SOGGA gives scrutinyite-type SnO2 ((100) biaxial strain, ε = -1.5%) an onset of strong absorption (10 per μm) of 3.530 eV, a reflectance at 589 nm of 15.50 %, a refractive index at 589 nm of 2.288, an extinction coefficient at 589 nm of 0.140, a refractive index at 193 nm of 2.192 and an extinction coefficient at 193 nm of 0.729. Measurements on unstrained SnO2 (cassiterite, P42/mnm) find a refractive index of 1.9968 (at 589 nm, anisotropic crystal).
PBEsol gives As1 O8 Sc2 V1 in Amm2 ((001) biaxial strain, ε = +2.25%) an onset of strong absorption (10 per μm) of 3.686 eV, a reflectance at 589 nm of 14.94 %, a refractive index at 589 nm of 2.260, an extinction coefficient at 589 nm of 0.000, a refractive index at 193 nm of 2.066 and an extinction coefficient at 193 nm of 1.252.
DSH gives delafossite CuAlO2 in R-3m an onset of strong absorption (10 per μm) of 4.962 eV, a reflectance at 589 nm of 12.01 %, a refractive index at 589 nm of 2.061, an extinction coefficient at 589 nm of 0.000, a refractive index at 193 nm of 2.114 and an extinction coefficient at 193 nm of 1.908.
HSE06 predicts that Mg2 N4 Si1 Sn1 in I-42m (under uniaxial strain of +0.5% in the [001] direction) has an onset of strong absorption (10 per μm) of 4.727 eV, a reflectance at 589 nm of 13.38 %, a refractive index at 589 nm of 2.154, an extinction coefficient at 589 nm of 0.000, a refractive index at 193 nm of 2.454 and an extinction coefficient at 193 nm of 1.059.
HLE16 gives CuNbO3 (copper niobium oxide) in P21/c ((001) biaxial strain, ε = +2%) an onset of strong absorption (10 per μm) of 1.503 eV, a reflectance at 589 nm of 34.08 %, a refractive index at 589 nm of 3.035, an extinction coefficient at 589 nm of 1.461, a refractive index at 193 nm of 1.286 and an extinction coefficient at 193 nm of 1.052.
ωB97X predicts that Ge1 Pd1 S3 in C2/m has an onset of strong absorption (10 per μm) of 7.721 eV, a reflectance at 589 nm of 12.99 %, a refractive index at 589 nm of 2.127, an extinction coefficient at 589 nm of 0.000, a refractive index at 193 nm of 2.522 and an extinction coefficient at 193 nm of 0.000.
evGW0@r²SCAN predicts that Au2 Ge1 S4 Sr1 in I222 has an onset of strong absorption (10 per μm) of 3.393 eV, a reflectance at 589 nm of 22.28 %, a refractive index at 589 nm of 2.788, an extinction coefficient at 589 nm of 0.008, a refractive index at 193 nm of 2.446 and an extinction coefficient at 193 nm of 1.760.
r2SCAN gives Se1 Sn1 Te1 Tl2 in P21/m (at the lattice parameters of K2SnSeTe) (remark: doubtful) an onset of strong absorption (10 per μm) of 1.342 eV and a reflectance at 589 nm of 38.78 %.
mBJ gives B1 Cu1 S1 Se1 in Cc an onset of strong absorption (10 per μm) of 3.045 eV, a reflectance at 589 nm of 25.15 %, a refractive index at 589 nm of 3.012, an extinction coefficient at 589 nm of 0.001, a refractive index at 193 nm of 2.733 and an extinction coefficient at 193 nm of 1.288.
TASK gives double perovskite Sr2AlTaO6 an onset of strong absorption (10 per μm) of 5.441 eV, a reflectance at 589 nm of 10.44 %, a refractive index at 589 nm of 1.955, an extinction coefficient at 589 nm of 0.000, a refractive index at 193 nm of 2.019 and an extinction coefficient at 193 nm of 1.474.
TASK predicts that cinnabar-type HgSe in P3221 (+2.4% shear deformation between [11-20] and [1-100]) has an onset of strong absorption (10 per μm) of 2.664 eV, a reflectance at 589 nm of 28.94 %, a refractive index at 589 nm of 3.325, an extinction coefficient at 589 nm of 0.097, a refractive index at 193 nm of 1.069 and an extinction coefficient at 193 nm of 1.384. Measurements on unstrained HgSe (F-43m) find a refractive index of 3.46 (at 589 nm).
HSE06 gives Zr2Pd2InP (zirconium palladium indium phosphide) in I-42d ((100) biaxial strain, ε = +1.5%) an onset of strong absorption (10 per μm) of 1.398 eV, a reflectance at 589 nm of 49.84 %, a refractive index at 589 nm of 4.872, an extinction coefficient at 589 nm of 2.091, a refractive index at 193 nm of 1.898 and an extinction coefficient at 193 nm of 2.355.
HSE06+BSE gives SrNiH6 (strontium nickel hydride) in R-3m an onset of strong absorption (10 per μm) of 2.950 eV, a reflectance at 589 nm of 19.87 % and a refractive index at 589 nm of 2.608.
TM gives Pb4CdTe5 (lead cadmium telluride) in I4/mmm an onset of strong absorption (10 per μm) of 1.308 eV, a reflectance at 589 nm of 63.83 %, a refractive index at 589 nm of 5.191, an extinction coefficient at 589 nm of 4.369, a refractive index at 193 nm of 1.319 and an extinction coefficient at 193 nm of 1.968.
GW (G₀W₀@r²SCAN) predicts that BaLi4Sb2 (barium lithium antimonide) in R-3m has an onset of strong absorption (10 per μm) of 2.294 eV, a reflectance at 589 nm of 31.64 %, a refractive index at 589 nm of 3.571, an extinction coefficient at 589 nm of 0.059, a refractive index at 193 nm of 1.077 and an extinction coefficient at 193 nm of 2.111.
PBEsol predicts that GaAlO3 in Pnma (on the lattice of ScAlO3) has an onset of strong absorption (10 per μm) of 3.564 eV, a reflectance at 589 nm of 14.54 %, a refractive index at 589 nm of 2.232, an extinction coefficient at 589 nm of 0.001, a refractive index at 193 nm of 2.065 and an extinction coefficient at 193 nm of 0.570.
r2SCAN gives RhGeS in P21/c (on the lattice of RhSnS) an onset of strong absorption (10 per μm) of 0.733 eV, a reflectance at 589 nm of 49.65 %, a refractive index at 589 nm of 4.426, an extinction coefficient at 589 nm of 2.392, a refractive index at 193 nm of 1.185 and an extinction coefficient at 193 nm of 1.897.
HLE17 predicts that F3 P1 in Ama2 has an onset of strong absorption (10 per μm) of 7.061 eV, a reflectance at 589 nm of 2.386 %, a refractive index at 589 nm of 1.365, an extinction coefficient at 589 nm of 0.000, a refractive index at 193 nm of 1.626 and an extinction coefficient at 193 nm of 0.000.
HSE06+D3(BJ) predicts that anorpiment (As2S3) (under 0.5 GPa pressure) has an onset of strong absorption (10 per μm) of 3.266 eV, a reflectance at 589 nm of 22.42 %, a refractive index at 589 nm of 2.799, an extinction coefficient at 589 nm of 0.000, a refractive index at 193 nm of 2.364 and an extinction coefficient at 193 nm of 1.962. In the lab, As2S3 (amorphous) at ambient pressure shows a refractive index of 2.4 (fiber glass).
r2SCAN gives O8 Si1 Ti2 Zr1 in P422 an onset of strong absorption (10 per μm) of 3.534 eV, a reflectance at 589 nm of 20.08 %, a refractive index at 589 nm of 2.621, an extinction coefficient at 589 nm of 0.083, a refractive index at 193 nm of 2.629 and an extinction coefficient at 193 nm of 1.580.
PBEsol gives ilmenite-type CuVO3 in R-3 an onset of strong absorption (10 per μm) of 0.856 eV, a reflectance at 589 nm of 55.62 %, a refractive index at 589 nm of 2.345, an extinction coefficient at 589 nm of 3.154, a refractive index at 193 nm of 2.266 and an extinction coefficient at 193 nm of 0.794.
HSE06 gives Cu2CoI4 (copper cobalt iodide) in Fmm2 (+2.25% (001) biaxial strain, out-of-plane dimension fixed) an onset of strong absorption (10 per μm) of 2.722 eV, a reflectance at 589 nm of 16.91 %, a refractive index at 589 nm of 2.397, an extinction coefficient at 589 nm of 0.000, a refractive index at 193 nm of 2.398 and an extinction coefficient at 193 nm of 0.667.
mBEEF predicts that chalcopyrite AgGaS2 in I-42d (+3.6% biaxial strain in the (100) plane) has an onset of strong absorption (10 per μm) of 2.796 eV, a reflectance at 589 nm of 21.13 %, a refractive index at 589 nm of 2.691, an extinction coefficient at 589 nm of 0.155, a refractive index at 193 nm of 2.399 and an extinction coefficient at 193 nm of 1.365. As measured, unstrained AgGaS2 (chalcopyrite, I-42d) has a refractive index of 2.4.
r2SCAN gives Br1 N3 Pb1 in P21/m an onset of strong absorption (10 per μm) of 3.390 eV, a reflectance at 589 nm of 19.72 %, a refractive index at 589 nm of 2.598, an extinction coefficient at 589 nm of 0.000, a refractive index at 193 nm of 1.572 and an extinction coefficient at 193 nm of 1.740.
PBEsol predicts that Sr2CoTaO6 (strontium cobalt tantalum oxide) in Fm-3m has an onset of strong absorption (10 per μm) of 2.713 eV, a refractive index at 589 nm of 2.735, an extinction coefficient at 589 nm of 0.038 and a refractive index at 193 nm of 1.290.
GAM gives H6 N4 Ni1 O4 in C2/m (under 6 GPa pressure) an onset of strong absorption (10 per μm) of 2.232 eV, a reflectance at 589 nm of 20.98 %, a refractive index at 589 nm of 2.634, an extinction coefficient at 589 nm of 0.356, a refractive index at 193 nm of 1.225 and an extinction coefficient at 193 nm of 0.042.
optPBE-vdW gives ordered ZnSe0.2Te0.8 in I-4 an onset of strong absorption (10 per μm) of 2.269 eV, a reflectance at 589 nm of 31.98 %, a refractive index at 589 nm of 3.570, an extinction coefficient at 589 nm of 0.333, a refractive index at 193 nm of 1.364 and an extinction coefficient at 193 nm of 2.331.